Simulation summary

Compound	Space group	Method	HSE06 bulk modulus [GPa]	Modulus of rigidity from HSE06 [GPa]	HSE06 Young's modulus [GPa]
MgZnS2	P-4m2	HSE	66	26	70